| formula | theory | remark | result |
|---|---|---|---|
| amorphous Zn–Sn–Ga–O (27.5 at.% Zn, 12.5 at.% Sn, 3 at.% Ga and 57 at.% O) | r²SCAN+rVV10 | a learned potential made the glass | harmonic heat capacity (500 K) 0.514 J/(g K); harmonic heat capacity (600 K) 0.529 J/(g K) |
| amorphous Ta70Hf17Ti13 oxide | r²SCAN+rVV10 | a learned potential made the glass | harmonic heat capacity (500 K) 0.365 J/(g K); harmonic heat capacity (600 K) 0.378 J/(g K) |
| amorphous Si27As20Te53 | r²SCAN+rVV10 | a learned potential made the glass | harmonic heat capacity (100 K) 0.181 J/(g K); harmonic heat capacity (150 K) 0.216 J/(g K); harmonic heat capacity (200 K) 0.237 J/(g K); harmonic heat capacity (250 K) 0.249 J/(g K); harmonic heat capacity (300 K) 0.256 J/(g K); harmonic heat capacity (400 K) 0.264 J/(g K) |
| amorphous MoAlYZr (atomic ratio Mo:Al:Y:Zr = 40:23:20:17) | r2SCAN | a learned potential made the glass | harmonic heat capacity (500 K) 0.313 J/(g K); harmonic heat capacity (600 K) 0.315 J/(g K) |
| amorphous Si53Mg47 oxynitride with 43% N | r²SCAN+rVV10 | a learned potential made the glass | harmonic heat capacity (100 K) 0.245 J/(g K); harmonic heat capacity (150 K) 0.420 J/(g K); harmonic heat capacity (200 K) 0.569 J/(g K); harmonic heat capacity (250 K) 0.690 J/(g K); harmonic heat capacity (300 K) 0.787 J/(g K); harmonic heat capacity (400 K) 0.927 J/(g K) |
| amorphous Sn57Ga33Zn10 oxide | r²SCAN+rVV10 | a learned potential made the glass | harmonic heat capacity (100 K) 0.169 J/(g K); harmonic heat capacity (150 K) 0.255 J/(g K); harmonic heat capacity (200 K) 0.322 J/(g K); harmonic heat capacity (250 K) 0.373 J/(g K); harmonic heat capacity (300 K) 0.410 J/(g K); harmonic heat capacity (400 K) 0.458 J/(g K) |
| amorphous La–Si–Zr–O (24.7 at.% La, 7.1 at.% Si, 5.6 at.% Zr and 62.5 at.% O) | r²SCAN+rVV10 | a learned potential made the glass | harmonic heat capacity (500 K) 0.436 J/(g K); harmonic heat capacity (600 K) 0.449 J/(g K) |
| amorphous Ti–Mg–O (30.6 at.% Ti, 4.2 at.% Mg and 65.3 at.% O) | r²SCAN+rVV10 | a learned potential made the glass | harmonic heat capacity (500 K) 0.839 J/(g K); harmonic heat capacity (600 K) 0.871 J/(g K) |
| amorphous Si71Al23B6 oxide | r²SCAN+rVV10 | a learned potential made the glass | harmonic heat capacity (100 K) 0.265 J/(g K); harmonic heat capacity (150 K) 0.419 J/(g K); harmonic heat capacity (200 K) 0.550 J/(g K); harmonic heat capacity (250 K) 0.661 J/(g K); harmonic heat capacity (300 K) 0.753 J/(g K); harmonic heat capacity (400 K) 0.894 J/(g K) |
| amorphous Hf–Lu–Si–O–N (20.3 at.% Hf, 15.8 at.% Lu, 4.5 at.% Si, 31.5 at.% O and 27.9 at.% N) | r²SCAN+rVV10 | a learned potential made the glass | harmonic heat capacity (100 K) 0.116 J/(g K); harmonic heat capacity (150 K) 0.164 J/(g K); harmonic heat capacity (200 K) 0.202 J/(g K); harmonic heat capacity (250 K) 0.232 J/(g K); harmonic heat capacity (300 K) 0.254 J/(g K); harmonic heat capacity (400 K) 0.282 J/(g K) |